orthorhombic tungsten telluride; PBE+D3(BJ); unit cell volume (Z = 4): 296.6 Å³
triclinic Na2LiInBr2Cl4 in P1, #1; LDA; unit cell volume (Z = 1): 242.0 Å³; volume per atom: 24.20 Å³
monoclinic CuAl3 in P21/m, #11; PET-MAD-S 1.6 (machine-learned potential); volume of the conventional unit cell (8 atoms): 116.8 Å³
hexagonal Y2CoAl3 in P63/mmc, #194; r2SCAN; volume of the unit cell (12 atoms): 226.6 Å³